First-principles data

At the r2SCAN+rVV10 shifted to the HSE06 gap level, monoclinic In2UCl4F2 (C2/m) shows a refractive index at 589 nm (at 45° from c) of 1.87, a refractive index at 589 nm (along b) of 1.97 and a refractive index at 589 nm (at 36° from a) of 2.00.

According to HSE06, Ba3Ga3Ge2TaO14 (P321) has a volume of 14.7 Å³/atom.